Calculated properties

- SrZrP2 (R-3m, No. 166): DFT (r2SCAN) minimum zirconium–phosphorus bond distance d_min 2.70 Å, minimum strontium–phosphorus bond distance d_min 3.02 Å
- Mn2Co4Ga (Amm2, No. 38): DFT (r2SCAN) ρ 8.45 g cm⁻³, formation energy ΔE_cp relative to the most competing phases 13 meV per atom, cohesive energy 4.21 eV per atom, electronic density of states at the Fermi level N(E_F) 0.56 per eV per atom
- ScZrInAl (P4mm, No. 99): DFT (r2SCAN) Zr quadrupolar coupling constant C_Q (absolute value) 13.6 MHz, highest ν_NQR(Zr) 4.08 MHz, electric field gradient V_zz at In -14.3 ×10²¹ V/m², η_Q(In) 0.00, In quadrupolar coupling constant C_Q (absolute value) 267 MHz, highest ν_NQR(In) 44.5 MHz
- HfMoTc (Cmcm): r2SCAN+rVV10, from the optical spectrum free-carrier plasma energy 5.71 eV
- La2Mg6Ag3 (P-62m, No. 189): DFT (r2SCAN) on-site magnetic moment m_La 0.05 μ_B
- TlNb2PS10 (Pc, No. 7): r2SCAN+rVV10 bulk modulus divided by modulus of rigidity 1.73, longitudinal sound velocity 3.42 km/s, S-wave velocity V_S 1.95 km/s, mean acoustic wave velocity 2.17 km/s, Debye temperature 228 K, glass limit of κ_lat 0.51 W m-1 K-1
- Zr2N2S (P-3m1): r2SCAN with spin–orbit coupling (remark: The undoped crystal's own electrons and holes change the coefficient by 10 μV/K or more up to 10¹⁸ per cm³ at 900 K, and the second set's often at heavier doping and lower temperature too. Those values hang on the gap, and on giving electrons and holes the same relaxation time. r2SCAN usually makes a gap too narrow. HSE06 gives these bands a gap of 1.42 eV) 600 K thermoelectric power (TEP) without doping -125 uV/K, 900 K thermoelectric power (TEP) without doping -119 uV/K
- HfTi4C2N3 (C2/m): DFT (PBEsol) calculated bandgap 0.00 eV